DFT results

SnC (P42/mnm), +1% uniaxial strain along [001]; DFT-r2SCAN (remark: doubtful); static dielectric constant: 13
monoclinic NpLiF$_{4}$ (C2/c); r²SCAN+U; volume: 13 Å³/atom
wurtzite AlN (P63mc); DFT-r2SCAN; theoretical least direct gap: 4.88 eV; vs expt.: band gap = 6.0 eV (wurtzite, 300 K)
trigonal Nb$_{2}$Ta$_{3}$HfC$_{6}$ (P3m1); MACE-MPA-0 (machine-learned potential); volume: 11 Å³/atom
R-3m LiPb(11-20) on R3m InSe(0001); r²SCAN+rVV10; shortest distance across: 2.69 Å; interface dipole: -0.44 eV
trigonal ZnCuSr$_{2}$O$_{2}$Se$_{2}$ (P3m1); DFT-r2SCAN; net magnetic moment: 0.1 μB/atom
CeThTiN4 (Cmcm); DFT-HSE06; theoretical band gap: 1.1 eV
Zr2TiS6 (P-31m); PBEsol+SOC (remark: doubtful); mean electron effective mass: 0.63 m_e
rhombohedral cuprous nitrate (R$\bar{3}$c); DFT-r2SCAN; bulk over shear modulus: 3.68; longitudinal sound speed: 5.03 km/s; transverse sound speed: 2.24 km/s; mean sound speed: 2.53 km/s; Debye temperature: 351 K; minimum lattice thermal conductivity: 1.1 W/(m K)
rhombohedral TaZr$_{3}$S$_{8}$ (R$\bar{3}$m), 2D form, 1L nanosheet; BEEF-vdW (remark: doubtful: it includes the strain energy of another functional's geometry); formation energy: -1.4 eV/atom
monoclinic Mn$_{2}$AsPO$_{7}$ (Cm); r²SCAN+U; volume: 12 Å³/atom
Cs3Sr(BO3)2 (P-3m1); DFT-r2SCAN; interband ε2 (3 eV): 0.00; interband ε2 (5 eV): 0.08
monoclinic CuTe$_{2}$Cl (P2$_{1}$/c); r²SCAN+rVV10; bulk over shear modulus: 1.78; longitudinal sound speed: 2.71 km/s; transverse sound speed: 1.54 km/s; mean sound speed: 1.71 km/s; Debye temperature: 169 K; minimum lattice thermal conductivity: 0.36 W/(m K)
Pb3TiO4 (I4/mcm); r²SCAN+U+rVV10; density: 9.31 g/cm³; energy above competing phases: 117 meV/atom; states at Fermi level: 0.10 per eV per atom
orthorhombic Rh$_{3}$Te$_{2}$ (Cmcm); DFT-r2SCAN (remark: without LO-TO splitting); highest zone-center phonon frequency: 213 cm-1
monoclinic Pb$_{4}$AsSbBr$_{2}$ (P2/m); PET-OMat-S (machine-learned potential); bulk modulus: 33 GPa
C40 chromium disilicide (P6$_{2}$22); HSE06+D3; theoretical least direct gap: 1.67 eV; vs expt.: smallest direct gap = 0.67 eV (optical absorption)
rhombohedral PdSrF$_{6}$ (R$\bar{3}$); DFT-HSE06; theoretical least direct gap: 4.57 eV; theoretical band gap with spin-orbit coupling: 4.50 eV
cubic PdFe$_{3}$(311) surface (Fm$\bar{3}$m); DFT-r2SCAN; surface energy: 2.2 J/m2
KAc2CuO5 (P4/mbm); DFT-r2SCAN; electrons per atom (filled shells, K 3p): 5.9; band centre from the valence band top (filled shells, K 3p): -12.56 eV; electrons per atom (filled shells, Cu 3d): 9.0; band centre from the valence band top (filled shells, Cu 3d): -3.39 eV; electrons per atom (filled shells, Ac 6d): 1.1; band centre from the valence band top (filled shells, Ac 6d): -2.18 eV
tetragonal Ga$_{4}$IrNi$_{3}$Ca$_{2}$ (P$\bar{4}$m2); DFT-r2SCAN; width of hyperbolic range: 0.00 eV; mean interband ε2 from 800 to 2500 nm: 46
orthorhombic ordered MgGe$_{0.5}$Si$_{0.5}$N$_{2}$ (Pmn2$_{1}$), neutral silicon-site vacancy (V$_{\mathrm{Si}}$), Si-rich conditions; DFT-r2SCAN (remark: ends as another defect, in which one N atom has moved into the empty site); formation energy: 9.9 eV
monoclinic GaBiTe (Pm), T = 600 K; r²SCAN+rVV10; lattice thermal conductivity within one 100 nm grain (a): 0.70 W/(m K); lattice thermal conductivity within one 100 nm grain (b): 1.8 W/(m K); lattice thermal conductivity within one 100 nm grain (c): 0.30 W/(m K)
tetragonal GaCd$_{2}$CuSe$_{4}$ (I$\bar{4}$2m); DFT-r2SCAN; theoretical least direct gap: 0.54 eV
monoclinic Al$_{9}$Mg$_{4}$CuSi$_{9}$O$_{36}$ (P2); DFT-r2SCAN; energy above hull: 36 meV/atom; cohesive energy: 6.23 eV/atom; density: 2.63 g/cm³
NaCeO(PO4) (C2/c); DFT-r2SCAN; energy above hull: 43 meV/atom; cohesive energy: 5.71 eV/atom; density: 3.93 g/cm³
trigonal VTi$_{2}$Sr$_{3}$O$_{8}$ (P$\bar{3}$m1); r²SCAN+U; mean spins with what they induce (V): 3 μB
tetragonal Rh$_{5}$V$_{4}$Sb$_{5}$ (I$\bar{4}$); DFT-r2SCAN; electron density of states mass: 2.2 m_e; effective density of conduction states at 300 K: 8e+19 per cm³; distance to the next conduction band: 0.23 eV; hole mass: 1.9 m_e; hole density of states mass: 4.7 m_e; effective density of valence states at 300 K: 2.5e+20 per cm³
tetragonal InCuSiS$_{4}$(110) surface (I$\bar{4}$), S termination above CuIn, from the bulk band edges; DFT-HSE06; surface ionization energy: 7.1 eV
rhombohedral MgRbAs$_{3}$O$_{6}$ (R3); PBEsol+D3; theoretical smallest direct gap: 3.558 eV
monoclinic In$_{2}$Au$_{3}$Pd$_{4}$ (C2/m); DFT-r2SCAN; lattice constant a: 8.489 Å; lattice constant b: 4.228 Å; lattice constant c: 8.575 Å; density: 13.67 g/cm³; mean distance to the nearest neighbour: 2.776 Å; β of the conventional cell: 100.4 °
rhombohedral Sn$_{4}$AgAu (R$\bar{3}$m); DFT-r2SCAN; density of states within about 0.4 eV of the Fermi level: 0.406 states/eV per atom